## amorphous Sb28Ge11Se31Te30
DFT-r2SCAN results
remark: a learned potential made the glass
zero-frequency dielectric constant: 26.001

## NbPbAs [P4/nmm]
PBEsol+DMFT results
largest lasting magnetic moment of any d shell in the paramagnetic regime: 0.153 μ_B
highest instantaneous on-site magnetic moment of the d electrons: 1.766 μ_B
mass enhancement factor: 1.115